PBEsol gives YSe2 (P42/mnm, No. 136) a volume per atom of 30.1 Å^3/atom.
r2SCAN gives Sc10Ge4N3 (I4/mmm, No. 139) a volume per atom of 17.2 Å^3/atom.
HSE06 gives Ag3AsSe4 (Pmn21, No. 31) a volume per atom of 26.4 Å^3/atom.
r2SCAN+U+rVV10 predicts that Rb2CrBr6 (Fm-3m, No. 225) has a volume per atom of 30.3 Å^3/atom.